{"compound": "CoHfPt2", "space_group": "I4/mmm, no. 139", "method": "r²SCAN", "Co-projected spin moment magnitude from a calculation with spin-orbit coupling [μB]": 1.90, "total spin magnetic moment with spin-orbit coupling [μB per formula unit]": 1.79}
{"compound": "CsNaPaBr6", "space_group": "P-31c", "method": "r²SCAN+rVV10", "Pa-projected spin moment magnitude from a calculation with spin-orbit coupling [μB]": 0.90, "total spin magnetic moment with spin-orbit coupling [μB per formula unit]": 0.94}